Calculated properties

When AlCrO₃ (R3c) is calculated with r2SCAN+U, the density is 4.61 g/cm³. We ran r2SCAN+U on K4Co3F12 (P4/mmm) and found that its density is 3.51 g/cm³ and its energy above competing phases is 5 meV/atom. We ran DFT (r2SCAN) on Al₄CO₄ (I4̄) and found that its density is 2.91 g/cm³, its energy above competing phases is 73 meV/atom and its cohesive energy is 6.14 eV/atom. We ran DFT (PBE) on CaRh₂Si₂ (I4/mmm) and found that its density is 5.95 g/cm³, its energy above competing phases is -111 meV/atom, its cohesive energy is 5.47 eV/atom and its states at Fermi level is 0.31 per eV per atom.